DFT results

compound  symmetry  method  lowest principal resistivity ρ_min at 300 K (phonon scattering only) [uOhm cm]
Ba3Cd5  P63/mmc  DFT-r2SCAN  67.02